Ca8Ag2Au (C2/m, monoclinic) / r2SCAN / elastic constant C11 39.7 GPa / elastic constant C12 14.3 GPa / elastic constant C13 16.4 GPa / elastic constant C22 37.4 GPa / elastic constant C23 25.7 GPa / elastic constant C33 28.4 GPa
ScPd3Pt (C2/m, monoclinic) / r2SCAN / density of states at the Fermi level with spin-orbit coupling 0.54 per eV per atom
LaCoZn (P-62m, hexagonal), (10-10) slab, 12.1 Å film / optPBE-vdW / mean density of states in a window of roughly ±0.2 eV centred on E_F 0.590 states/eV per atom
In0.75Ga0.25As0.4375P0.5625/InP interface on In0.75Ga0.25As0.4375P0.5625(001) / HSE06 with spin–orbit coupling / conduction band offset ΔE_c (positive if lower in In0.75Ga0.25As0.4375P0.5625) 0.151 eV / valence band offset ΔE_v (positive if lower in InP) 0.203 eV / calculated bandgap of In0.75Ga0.25As0.4375P0.5625 1.04 eV / calculated bandgap of InP 1.39 eV